[DFT (r2SCAN)] full-Heusler Ru2TiSn, 119Sn Mössbauer parameters: isomer shift (IS) at the Sn site relative to CaSnO3 or SnO2 = 1.21 mm/s, Sn quadrupole splitting = 0.00 mm/s
[r2SCAN+U] MgNi4O5(O2)2 (P2/c, #13): net magnetic moment μ = 0.6 μB/atom
[DFT (r2SCAN)] Y2Nb2Ge2C (I4/mmm, #139): Vzz at the Ge nucleus = -3.32 ×10²¹ V/m², asymmetry parameter η of the Ge EFG tensor = 0.00, magnitude of the Ge quadrupole coupling constant = 15.8 MHz, highest nuclear quadrupole resonance frequency of germanium = 2.63 MHz, Vzz at the C nucleus = 1.98 ×10²¹ V/m², asymmetry parameter η of the C EFG tensor = 0.00
[HSE06 with spin–orbit coupling] lithium strontium germanide LiSr2Ge3 (Fmmm, #69): Seebeck tensor component Saa at 300 K without doping = 5 uV/K, Seebeck tensor component Saa at 600 K without doping = -3 uV/K, Seebeck tensor component Saa at 900 K without doping = -14 uV/K, intrinsic b-axis thermopower at 300 K = 12 uV/K, intrinsic b-axis thermopower at 600 K = 25 uV/K, intrinsic b-axis thermopower at 900 K = 35 uV/K